DFT results

1. Nb4Al3Mo2 in P-3m1: r²SCAN+SOC cell volume V (Z = 1) 149.4 Å³
2. LaRu6Pd2Ga8 in I4/mmm, tetragonal: DFT (r2SCAN) cell volume V 521.9 Å³, number of atoms in the cell 34
3. InGaSe2 in Pmn21, orthorhombic: N12 (remark: doubtful: it relaxed to a cell whose proportions differ from the given one's by over 8%) cell volume V 203.1 Å³, number of atoms in the cell 8
4. Mg3YLu2Rh2Au in Amm2: DFT-PBEsol cell volume V 362.2 Å³, number of formula units Z 2
5. CdZnSeTe in Pmm2, orthorhombic: PET-OMAD-S (machine-learned potential) cell volume V 112.0 Å³, number of atoms in the cell 4
6. Ir5In in P-62m, hexagonal: DFT (LDA) cell volume V 88.90 Å³, number of atoms in the cell 6
7. ZnCd2F2Br4 in P4/mmm: PET-MAD-S 1.6 (machine-learned potential) cell volume V 492.1 Å³, number of atoms in the cell 18
8. AlTe in Fm-3m: DFT (r2SCAN) cell volume V (Z = 4) 199.3 Å³, volume per atom 24.91 Å³
9. LiHS in Pmc21, orthorhombic: r²SCAN+rVV10 cell volume V (Z = 4) 184.7 Å³
10. Co3Al in Fm-3m, cubic: hybrid DFT (HSE06) cell volume V (16 atoms) 191.2 Å³
11. Ag2ZnCl4 in Aem2, orthorhombic: DFT-PBEsol cell volume V 688.8 Å³, number of atoms in the cell 28
12. MgScN in P3m1, trigonal: DFT (r2SCAN) cell volume V (6 atoms) 91.92 Å³
13. Fe6Al2B in Fm-3m, cubic: DFT (r2SCAN) cell volume V 423.0 Å³, number of atoms in the cell 36
14. VTaCN in P31m, trigonal: PET-OMat-S (machine-learned potential) cell volume V (Z = 3) 129.0 Å³
15. TaNbAl10 in P312: PET-OMAD-S (machine-learned potential) cell volume V (12 atoms) 190.6 Å³
16. Sc3InS in Pnma, orthorhombic: DFT (r2SCAN) cell volume V (20 atoms) 425.8 Å³
17. FeGeAsO in Pmc21: DFT (r2SCAN) cell volume V (8 atoms) 142.9 Å³
18. BaScO6I in P312: DFT (r2SCAN) cell volume V (9 atoms) 142.2 Å³
19. alpha-cristobalite GeO2 in P41212, tetragonal: hybrid DFT (HSE06) cell volume V (12 atoms) 187.4 Å³
20. HfCoSi in F-43m: DFT-PBEsol cell volume V (Z = 4) 187.0 Å³
21. TiMoN2 in P-6m2, hexagonal: DFT-PBEsol cell volume V 38.63 Å³, number of atoms in the cell 4
22. Li2UO3 in Cmmm: r²SCAN+U cell volume V (Z = 2) 153.6 Å³
23. CoPt in Pm-3m: PW91 cell volume V 27.50 Å³, number of formula units Z 1
24. Sc4In3GaO12 in P-1: DFT (r2SCAN) cell volume V 229.1 Å³, number of atoms in the cell 20, volume per atom 11.45 Å³
25. Cd2Re2O7 in Fd-3m: MACE-MPA-0 (machine-learned potential) cell volume V (Z = 8) 1112 Å³
26. Be4ZnCd3Se8 in P1: MACE-MPA-0 (machine-learned potential) cell volume V 357.2 Å³, number of formula units Z 1
27. TiZr2N in Immm, orthorhombic: MACE-MPA-0 (machine-learned potential) cell volume V (Z = 2) 137.3 Å³, volume per atom 17.17 Å³
28. HfMoCl8 in P2, monoclinic: r²SCAN+U+rVV10 cell volume V (Z = 1) 260.4 Å³
29. RbLiTiF6 in P312: DFT-PBEsol cell volume V (9 atoms) 142.5 Å³
30. YInO3 in R3c: SevenNet-0 (machine-learned potential) cell volume V (hexagonal axes) 423.4 Å³, number of atoms in the cell 30, volume per atom 14.11 Å³
31. TiNiZn2 in Fm-3m, cubic: DFT (r2SCAN) cell volume V 210.6 Å³, number of formula units Z 4
32. TiVCN in R3m, rhombohedral: DFT-PBEsol cell volume V (hexagonal axes) 108.7 Å³, number of formula units Z 3